At the r2SCAN level, SmRu2B2 (Fddd) shows a superconducting energy gap in the absence of 4f moments of 0.023 meV, a London penetration depth in the absence of 4f moments of 81 nm, a coherence length ξ neglecting 4f moments of 2500 nm, a phonon-enhanced Sommerfeld coefficient of 5.3 mJ/(K² mol of formula units), an electronic density of states N(EF) for both spin directions of 0.33 per eV per atom and a plasma frequency of 2.9 eV.